Simulation summary

ThSbTe (P4/nmm) by r2SCAN+rVV10 => unit-cell volume 179.7 Å³, number of atoms in the cell 6, volume per atom 29.95 Å³
CuAl<sub>2</sub>SbSe<sub>2</sub> (I-4m2) by PBEsol => cell volume V 286.6 Å³, number of atoms in the cell 12, volume per atom 23.89 Å³
CsBiMnSe<sub>3</sub> (Cmcm) by r2SCAN+rVV10 => unit cell volume (Z = 4) 752.2 Å³
CdHg<sub>5</sub>Se<sub>6</sub> (P1) by SevenNet-0 (machine-learned potential) => unit-cell volume (12 atoms) 345.5 Å³
Ba<sub>2</sub>CaB<sub>2</sub>Se<sub>2</sub>S<sub>4</sub> (P-1) by PET-OMAD-S (machine-learned potential) => volume of the unit cell 268.2 Å³, number of atoms in the cell 11
Mg<sub>3</sub>CdCo<sub>2</sub>Te<sub>6</sub> (Pm) by PBE => unit cell volume 381.7 Å³, number of formula units Z 1, volume per atom 31.81 Å³
orthorhombic barium lead oxide by LDA => unit cell volume 311.1 Å³, number of formula units Z 4, volume per atom 15.55 Å³
K<sub>3</sub>NaZn<sub>2</sub>F<sub>9</sub> (P-3m1) by r²SCAN => unit-cell volume 204.6 Å³, number of formula units Z 1
LaAlP<sub>2</sub>O<sub>6</sub> (R-3m) by PBEsol => volume of the unit cell (hexagonal axes, 30 atoms) 342.7 Å³
Ru<sub>4</sub>AlGe<sub>3</sub> (R3) by r²SCAN => volume of the unit cell (hexagonal axes, Z = 3) 337.7 Å³
Ta2IrAl3 (P63/mmc) by r²SCAN => cell volume V 183.0 Å³, number of formula units Z 2
Zr4IrRhCo2 (Amm2) by PBEsol => cell volume (16 atoms) 270.1 Å³
Sr3Al2TiO8 (P-3m1) by r²SCAN => volume of the unit cell (14 atoms) 182.3 Å³
MnPdAu (I4mm) by r²SCAN => unit cell volume (Z = 2) 94.44 Å³
CoRu<sub>3</sub>Ni<sub>2</sub>Si<sub>3</sub> (I-4m2) by r²SCAN => cell volume 246.9 Å³, number of atoms in the cell 18
KCdSbBr6 (P312) by r2SCAN+rVV10 => volume of the unit cell 309.2 Å³, number of formula units Z 1
Sn<sub>3</sub>O<sub>4</sub> (tritin tetraoxide) (P2<sub>1</sub>/c) by r²SCAN => cell volume V (Z = 2) 235.1 Å³
Mn<sub>2</sub>AlF<sub>9</sub> (C2/c) by PBE+U => cell volume 705.1 Å³, number of formula units Z 4
Mg2ZrCrC2N2 (P63/mmc, no. 194) by r²SCAN => cell volume V 172.5 Å³, number of formula units Z 2
CsKTlTaSe<sub>4</sub> (I222) by B3PW91 => unit-cell volume (16 atoms) 585.4 Å³
HgW<sub>2</sub>S<sub>4</sub> (R32) by r2SCAN+rVV10 => cell volume V (hexagonal axes, Z = 21) 2955 Å³
Ni5Ag (Cmmm) by r2SCAN+rVV10 => unit cell volume 137.9 Å³, number of atoms in the cell 12, volume per atom 11.49 Å³
TiCl<sub>3</sub> (titanous chloride) (C2/m) by r2SCAN+rVV10 => conventional cell volume (32 atoms) 830.4 Å³
Na<sub>9</sub>Ni<sub>7</sub>Al<sub>12</sub>O<sub>36</sub> (Amm2) by r²SCAN => volume of the unit cell 1327 Å³, number of atoms in the cell 128, volume per atom 10.37 Å³
CaO<sub>4</sub>Cl<sub>2</sub> (Ccce) by PET-MAD-S 1.6+D3(BJ) (machine-learned potential) => unit cell volume (28 atoms) 396.5 Å³, volume per atom 14.16 Å³
LaAg<sub>2</sub>Si<sub>2</sub> (I4/mmm) by PBE => conventional cell volume (10 atoms) 199.4 Å³
wurtzite carborundum by WC => volume of the conventional unit cell 42.06 Å³, number of formula units Z 2
NiRhIr<sub>2</sub>Pt<sub>2</sub> (P2/m) by LDA => volume of the conventional unit cell 162.2 Å³, number of formula units Z 2
TiCu3 (Fm-3m) by r²SCAN => cell volume (Z = 4) 202.4 Å³
InTe (Fm-3m) by PBE+D3 => unit cell volume (Z = 4) 244.0 Å³, volume per atom 30.49 Å³
Ge<sub>2</sub>BiGaTe<sub>5</sub> (P3m1) by rev-vdW-DF2 => conventional cell volume (9 atoms) 261.5 Å³
Ca<sub>3</sub>(AsO<sub>4</sub>)<sub>2</sub> (calcium orthoarsenate) (P2<sub>1</sub>/c) by r2SCAN+rVV10 => unit cell volume 754.5 Å³, number of atoms in the cell 52